DFT results

face-centered cubic platinum(111) on top of α-Tl(0001), fit 3 was studied in r2SCAN+rVV10, where its work of separation per unit area equals 2.45 J/m^2, its minimum atom–atom distance between film and substrate equals 2.73 Å and its Φ(Pt) − Φ(Tl) equals 2.15 eV.

Within r2SCAN+rVV10, P4/mmm BaNb7O9(001) on Fm-3m PbF2(111) (remark: this method failed a lab check: work of separation) is found to have a work of separation per unit area of 0.72 J/m^2.

hexagonal titanium(10-11) on top of C-type lutetium pyrosilicate (010), fit 4 was studied in r2SCAN+rVV10 (remark: this method failed a lab check: work of separation), where its work of separation per unit area equals 1.79 J/m^2.

Within r2SCAN+rVV10, chalcopyrite copper aluminum ditelluride (001) on top of cubic copper(I) iodide (100), fit 2 is found to have a work of separation per unit interface area of 1.21 J/m^2, a d_min across the interface of 2.51 Å and an interfacial dipole of -0.15 eV.

tetragonal tin(100) on top of trigonal discandium carbide (0001), fit 2 was studied in r2SCAN+rVV10, where its work of separation per unit area equals 3.10 J/m^2, its minimum atom–atom distance between film and substrate equals 3.08 Å and its Φ(Sn) − Φ(Sc2C) equals 0.0354 eV.

Fd-3m La2Hf2O7(110) on I-42d CuGaSe2(110) was studied in r2SCAN+rVV10, where its work of separation per unit area equals 0.73 J/m^2, its minimum atom–atom distance between film and substrate equals 1.85 Å and its interfacial dipole equals -1.46 eV.

Within r2SCAN+rVV10, trigonal platinum diselenide (0001) on top of cubic RbHgF3(100) (remark: this method failed a lab check: work of separation) is found to have a work of separation per unit area of 0.57 J/m^2.

rhombohedral indium monoselenide (0001) on top of cubic sodium sulfide (111) was studied in r2SCAN+rVV10, where its work of separation per unit area equals 0.219 J/m^2, its minimum atom–atom distance between film and substrate equals 3.14 Å and its interfacial dipole equals 0.428 eV.

Within r2SCAN+rVV10, P4/mmm FePd(101) on P42/mnm IrO2(101) is found to have a work of separation per unit area of 3.21 J/m^2, a minimum atom–atom distance between film and substrate of 1.86 Å and a Φ(FePd) − Φ(IrO2) of -0.631 eV.

Within r2SCAN+rVV10, orthorhombic ruthenium diantimonide (110) on top of cubic zinc selenide (110) is found to have a work of separation per unit area of 0.52 J/m^2, a minimum atom–atom distance between film and substrate of 2.67 Å and an interfacial dipole of -0.36 eV.

Within r2SCAN+rVV10, cubic hafnium oxide (111) on top of titanium dioxide (100) [P42/mnm] is found to have a work of separation per unit area of 1.64 J/m^2, a minimum atom–atom distance between film and substrate of 1.79 Å and an interfacial dipole of -0.66 eV.

Fm-3m TiN(100) on Fm-3m CdF2(110), fit 2 was studied in r2SCAN+rVV10 (remark: this method failed a lab check: work of separation), where its work of separation per unit area equals 1.58 J/m^2.

Within r2SCAN+rVV10, Fd-3m ZrMo2(110) on Pnma HfSi(110) is found to have a work of separation per unit area of 4.82 J/m^2, a minimum atom–atom distance between film and substrate of 2.48 Å and a Φ(ZrMo2) − Φ(HfSi) of -0.15 eV.

Within r2SCAN+rVV10, body-centered tetragonal protactinium(110) on top of cubic iron(110) is found to have a work of separation per unit area of 4.02 J/m^2, a minimum atom–atom distance between film and substrate of 2.45 Å and a Φ(Pa) − Φ(Fe) of -1.42 eV.

Within r2SCAN+rVV10, monoclinic indium tantalate (010) on top of cubic carbon(100) is found to have a work of separation per unit area of 2.63 J/m^2, a minimum atom–atom distance between film and substrate of 1.42 Å and an interfacial dipole of -1.48 eV.

Within r2SCAN+rVV10, cubic zinc telluride (110) on top of t-ZrO2(001), fit 2 is found to have a work of separation per unit area of 0.323 J/m^2, a minimum atom–atom distance between film and substrate of 2.00 Å and an interfacial dipole of 0.0488 eV.

cubic strontium chloride (110) on top of cubic strontium titanate (110) was studied in r2SCAN+rVV10, where its work of separation per unit area equals 0.639 J/m^2, its minimum atom–atom distance between film and substrate equals 2.38 Å and its interfacial dipole equals -0.616 eV.

Within r2SCAN+rVV10, orthorhombic Ti3B4(001) on top of hexagonal Nb2AlC(0001) is found to have a work of separation per unit area of 3.61 J/m^2, a minimum atom–atom distance between film and substrate of 2.68 Å and a Φ(Ti3B4) − Φ(Nb2AlC) of -0.97 eV.

Within r2SCAN+rVV10, I41md NbAs(101) on P63/mmc Ti2AlN(0001) is found to have a work of separation per unit area of 3.99 J/m^2, a minimum atom–atom distance between film and substrate of 2.36 Å and a Φ(NbAs) − Φ(Ti2AlN) of -0.44 eV.

cubic lithium telluride (111) on top of tetragonal tellurium dioxide (110), fit 2 was studied in r2SCAN+rVV10, where its work of separation per unit area equals 0.481 J/m^2, its minimum atom–atom distance between film and substrate equals 1.84 Å and its interfacial dipole equals -0.182 eV.

Within r2SCAN+rVV10, P4/nmm ThOTe(001) on Fd-3m Ge(100) is found to have a work of separation per unit area of 0.860 J/m^2, a minimum atom–atom distance between film and substrate of 3.20 Å and an interfacial dipole of 0.274 eV.

I-43d Bi4Ge3O12(100) on P63mc CdSe(11-20) was studied in r2SCAN+rVV10, where its work of separation per unit area equals 0.487 J/m^2, its minimum atom–atom distance between film and substrate equals 2.25 Å and its interfacial dipole equals 0.0233 eV.

cubic indium phosphide (110) on top of t-HfO2(001), fit 2 was studied in r2SCAN+rVV10, where its work of separation per unit area equals 0.608 J/m^2, its minimum atom–atom distance between film and substrate equals 2.18 Å and its interfacial dipole equals -0.396 eV.

Fm-3m CaS(100) on R-3m CaUO4(01-12) was studied in r2SCAN+rVV10, where its work of separation per unit area equals 0.603 J/m^2, its minimum atom–atom distance between film and substrate equals 2.36 Å and its interfacial dipole equals -0.115 eV.